Simulation summary

tetradymite-type Sb₂SeTe₂ (R-3m) was studied in sX-LDA, where its unit cell volume (hexagonal axes, 15 atoms) equals 433.6 Å³.

Ag₄TiSn₃Te₈ (silver titanium tin telluride) (R-3m) was studied in r2SCAN, where its unit cell volume (hexagonal axes, Z = 3) equals 1310 Å³ and its volume per atom equals 27.30 Å³.

Al3InP2As2 (Pmm2) was studied in r2SCAN, where its unit cell volume (8 atoms) equals 183.0 Å³.

La₃Y₃TaNbS₁₄ (P1) was studied in MACE-MPA-0 (machine-learned potential), where its unit cell volume (22 atoms) equals 525.1 Å³ and its volume per atom equals 23.87 Å³.

the Sm-Zn-Ga compound Sm₂ZnGa (P4/mmm) was studied in PBEsol, where its unit cell volume equals 95.10 Å³ and its number of atoms in the cell equals 4.

Within r2SCAN, Zn₇Se₃Te₄ (R3m) is found to have a unit cell volume (hexagonal axes) of 1093 Å³ and a number of formula units Z of 3.

ordered WGe₀.₅Si₁.₅ (Cmmm) was studied in PET-OMAD-S (machine-learned potential), where its unit cell volume equals 330.4 Å³ and its number of atoms in the cell equals 24.

BeMn₃S₄ (beryllium manganese sulfide) (Cm) was studied in HSEsol, where its unit cell volume (16 atoms) equals 311.2 Å³.

Within rVV10, the Nb-Ta-Pt-Al compound NbTa₄PtAl₂ (Pm) is found to have a unit cell volume (8 atoms) of 138.7 Å³ and a volume per atom of 17.33 Å³.

Within PET-OMAD-S (machine-learned potential), ordered Cd₀.₂Zn₀.₈S₀.₈Se₀.₂ (R3m) is found to have a unit cell volume (hexagonal axes) of 624.8 Å³ and a number of atoms in the cell of 30.

Within r2SCAN, Cs2Ba2O3 (R-3m) is found to have a unit cell volume (hexagonal axes, 21 atoms) of 551.7 Å³.

Within r2SCAN+D3(BJ), GaSbSeTe₂ (C2/m) is found to have a unit cell volume of 620.2 Å³ and a number of atoms in the cell of 20.

Within non-SCC DFTB (tight binding), fluorite-type silicon dioxide is found to have a unit cell volume (12 atoms) of 89.60 Å³ and a volume per atom of 7.467 Å³.

PbO (lead monoxide) (F-43m) was studied in r2SCAN+rVV10, where its unit cell volume equals 173.8 Å³ and its number of atoms in the cell equals 8.

Within OFR2, rock-salt ytterbium arsenide is found to have a unit cell volume of 186.4 Å³, a number of atoms in the cell of 8 and a volume per atom of 23.30 Å³.

Within PBE, MgZn₃O₄ (magnesium zinc oxide) (Pmn2₁) is found to have a unit cell volume of 197.5 Å³, a number of formula units Z of 2 and a volume per atom of 12.35 Å³.

scheelite-type strontium molybdate was studied in PET-MAD-S 1.6 (machine-learned potential), where its unit cell volume equals 350.4 Å³, its number of atoms in the cell equals 24 and its volume per atom equals 14.60 Å³.

the Hf-Zn compound Hf₆Zn₇ (R-3m) was studied in PBEsol, where its unit cell volume (hexagonal axes) equals 655.2 Å³ and its number of formula units Z equals 3.

Cs₂HfZrBr₆ (cesium hafnium zirconium bromide) (P-3m1) was studied in RPBE, where its unit cell volume equals 359.3 Å³, its number of formula units Z equals 1 and its volume per atom equals 35.93 Å³.

ZrFeNiSi₂ (zirconium iron nickel silicide) (I-4m2) was studied in r2SCAN, where its unit cell volume (Z = 2) equals 136.9 Å³.

ordered Ta₀.₈₇₅Nb₀.₁₂₅ (C2/m) was studied in PET-OMat-S (machine-learned potential), where its unit cell volume equals 292.2 Å³, its number of atoms in the cell equals 16 and its volume per atom equals 18.26 Å³.

CoAlO₃ (cobalt aluminum oxide) (R-3) was studied in r2SCAN+U+rVV10, where its unit cell volume (hexagonal axes) equals 254.7 Å³, its number of atoms in the cell equals 30 and its volume per atom equals 8.490 Å³.

the Ti-Mo compound TiMo₂ (Fmmm) was studied in PBE, where its unit cell volume equals 190.8 Å³ and its number of atoms in the cell equals 12.

Within PBEsol, the La-Bi compound LaBi₂ (Cmmm) is found to have a unit cell volume (12 atoms) of 370.6 Å³ and a volume per atom of 30.88 Å³.